DFT results

monoclinic Na3BiO4 (space group P2/c) | r²SCAN | hull distance: 0.0 meV/atom | cohesive energy per atom: 3.64 eV per atom | density ρ: 5.48 g/cc | formation energy with SOC: -1.471 eV per atom [measured: formation enthalpy = -288 kcal/mol (298 K)]
GdIBr (space group Pm) | r²SCAN+rVV10 | hull distance: 53 meV/atom | cohesive energy per atom: 4.11 eV per atom | density ρ: 5.90 g/cc | formation energy with SOC: -1.688 eV per atom